## Na2SiGeH6 (space group Pm, No. 6)
GGA-PBEsol results
unit-cell volume (10 atoms): 127.8 Å³

## CsMg2Cl5 (space group C2, No. 5)
HSE results
unit-cell volume (16 atoms): 553.3 Å³